With PET-OMAD-S (machine-learned potential), we obtain for orthorhombic Ga₆P₅As [Pmm2] a mean lattice thermal conductivity at 300 K of 34.34 W/(m K) and a mean lattice thermal conductivity at 300 K with a single isotope of each element of 35.62 W/(m K).
Calculations on hexagonal lithium peroxide ((0001) in-plane biaxial strain of +1.6%) with PET-OMat-S (machine-learned potential) yield a mean lattice thermal conductivity at 300 K of 3.998 W/(m K), a lattice thermal conductivity across the c axis at 300 K of 4.111 W/(m K), a lattice thermal conductivity along the c axis at 300 K of 3.772 W/(m K) and a mean lattice thermal conductivity at 300 K with a single isotope of each element of 4.025 W/(m K).